Simulation summary

crystal, symmetry, method, remark, result
cubic InPd, Pm-3m, PBEsol, -, unit cell volume 34.24 Å³; number of formula units Z 1
orthorhombic NbSi, Cmmm, PBEsol, -, conventional cell volume 61.95 Å³; number of formula units Z 2
monoclinic P2PbSe6Tl, Pc, r2SCAN, -, volume of the unit cell 535.4 Å³; number of atoms in the cell 20; volume per atom 26.77 Å³
monoclinic AsGa3Hg3Sb2Te3, Cm, r2SCAN, -, unit cell volume 737.4 Å³; number of atoms in the cell 24
MnCoB, P-62m, r2SCAN, -, unit cell volume (Z = 3) 83.88 Å³; volume per atom 9.320 Å³
tetragonal Al2BaIrRh, I-4m2, r2SCAN, -, unit cell volume 210.1 Å³; number of atoms in the cell 10; volume per atom 21.01 Å³
orthorhombic Fe4Ge4Hf2Nb, Immm, MACE-MPA-0 (machine-learned potential), -, volume of the conventional unit cell (22 atoms) 325.2 Å³
tetragonal AlNi6W, P4/mmm, r2SCAN, -, volume of the unit cell (Z = 1) 90.88 Å³
HfSi3O8, P3, CHGNet 0.3.0 (machine-learned potential), -, cell volume V (12 atoms) 224.5 Å³
FeTa3N6, Ia-3, r²SCAN+rVV10, -, unit cell volume (Z = 8) 904.0 Å³
cubic GeMn3, Pm-3n, r2SCAN, doubtful, cell volume (Z = 2) 119.6 Å³; volume per atom 14.95 Å³
tetragonal Ba2N2Ni, I4/mmm, r2SCAN, -, unit cell volume 214.2 Å³; number of atoms in the cell 10
Ba16LaCu7TaTe7O48, P4/mmm, r²SCAN+U, -, unit cell volume (80 atoms) 1121 Å³
In2CN, P4/mmm, PET-MAD-S 1.6 (machine-learned potential), -, cell volume V 52.48 Å³; number of atoms in the cell 4; volume per atom 13.12 Å³
face-centered cubic Ti, -, optB86b-vdW, -, volume of the unit cell 67.52 Å³; number of atoms in the cell 4; volume per atom 16.88 Å³
tetragonal K4O5Re, I4, r2SCAN, -, conventional cell volume 352.4 Å³; number of formula units Z 2
trigonal Al2AsGaP2, P3m1, GFN1-xTB (tight binding), -, unit cell volume (6 atoms) 131.3 Å³; volume per atom 21.88 Å³
LiTl2AlF6, Fm-3m, WC, -, unit cell volume (40 atoms) 534.5 Å³
hexagonal BaGa3Hg2, P6/mmm, r2SCAN, -, unit cell volume 145.1 Å³; number of formula units Z 1; volume per atom 24.19 Å³
monoclinic HfMoO4, Pc, r²SCAN+U, -, cell volume (72 atoms) 761.0 Å³; volume per atom 10.57 Å³
monoclinic FeGaPt3, C2/c, r2SCAN, -, unit cell volume 291.9 Å³; number of atoms in the cell 20
orthorhombic Ba2CdP2, Cmc2_1, PBEsol, -, unit-cell volume (Z = 4) 590.3 Å³
orthorhombic BiK3P2S8, P2_12_12_1, r²SCAN+rVV10, -, volume of the unit cell (56 atoms) 1443 Å³
cubic GaLi2Rh, F-43m, MACE-MPA-0 (machine-learned potential), -, volume of the unit cell (Z = 4) 216.8 Å³